First-principles data

When Cr₅SnSe₈ (No. 8) is calculated with r2SCAN, the states at the Fermi level is 0.23 per eV per atom.